Calculated properties

Within PBEsol, SrKP (No. 166) (remark: without LO-TO splitting) is found to have a highest optical phonon frequency at Γ of 248 cm^-1.
Within PET-OMat-S (machine-learned potential), Ir3Mg (No. 44) (ε_biax = -0.75% in the (001) plane) (remark: without LO-TO splitting) is found to have a highest optical phonon frequency at Γ of 343 cm^-1.
Within HSE06, AlNiCo2 (No. 123) (at a pressure of 3 GPa) (remark: without LO-TO splitting) is found to have a highest optical phonon frequency at Γ of 347 cm^-1.
Within PBEsol, GaNa2I3 (No. 71) (remark: without LO-TO splitting) is found to have a highest optical phonon frequency at Γ of 138 cm^-1.